| compound | symmetry | system | functional | change in total magnetization of the cell upon insertion of one He atom [Bohr magnetons] |
|---|---|---|---|---|
| Ti2Pt3AuAl14 | Amm2 | interstitial He | DFT (r2SCAN) | 0.00 |